Simulation summary

Sc2In3Al (space group Cmmm) by r2SCAN meta-GGA => field gradient Vzz (Sc) 0.67 ×10²¹ V/m², field gradient's asymmetry (Sc) 0.98, quadrupole coupling size (Sc) 3.57 MHz, highest NQR line (Sc) 0.686 MHz, field gradient Vzz (Al) -2.56 ×10²¹ V/m², field gradient's asymmetry (Al) 0.77
Ta6AlSn (space group Pm-3), 119Sn Mössbauer spectrum by r2SCAN meta-GGA => isomer shift against CaSnO3 or SnO2 (Sn) 1.30 mm/s, quadrupole splitting (Sn) 0.00 mm/s
AgBaCa$_{2}$ (space group P4/mmm, No. 123) by r2SCAN meta-GGA => volume 37.9 Å³ per atom
ZrZnPbAl (space group Pmmm), -2.4% biaxial strain in the (001) plane by DFT (PBEsol) => volume 18.8 Å³ per atom
germanium monoxide (GeO) (space group Imm2, No. 44), pressurized to 2 GPa by DFT-LDA => lowest optical phonon at the zone centre (negative if imaginary) 129.6 cm⁻¹
Cl$_{6}$Cs$_{2}$RbU (space group Pmmn, No. 59) by r2SCAN+U => mean Bader charge (Cs) 0.90 e, mean Bader charge (Rb) 0.87 e, mean Bader charge (U) 2.12 e, mean Bader charge (Cl) -0.80 e
Sc$_{2}$Se (space group C2/m, No. 12) by r2SCAN meta-GGA => field gradient Vzz (Se) 8.36 ×10²¹ V/m², field gradient's asymmetry (Se) 0.25
Pa$_{2}$RaS$_{5}$ (space group I4/mcm, No. 140) by r2SCAN+rVV10 => volume 24.8 Å³ per atom
Bi$_{2}$O$_{2}$Sr$_{5}$ (space group P4/mmm, No. 123) by HSE06 hybrid DFT => computed band gap 1.19 eV
Ru$_{5}$SiV$_{4}$ (space group P4/mmm, No. 123) by r2SCAN + spin-orbit coupling => magnetic anisotropy constant 0.12 MJ/m³, magnetic anisotropy energy 0.026 meV per magnetic atom, magnetic anisotropy field 1.1 T, magnetic hardness parameter 1.41, bound on the energy product 16 kJ/m³, spin magnetisation 0.28 T
zinc-blende aluminum nitride by r2SCAN meta-GGA => strongest Raman line 664 cm-1, strongest Raman line percent of area 100, mean electronic permittivity 4.26; vs measured: electronic permittivity = 4.2 (zinc blende)
NiPt$_{6}$Rh$_{2}$ (space group C2/m, No. 12) by r2SCAN + spin-orbit coupling => magnetic anisotropy constant 2.99 MJ/m³, magnetic anisotropy energy 0.82 meV per magnetic atom, magnetic hardness parameter 4.77, bound on the energy product 33 kJ/m³, spin magnetisation 0.41 T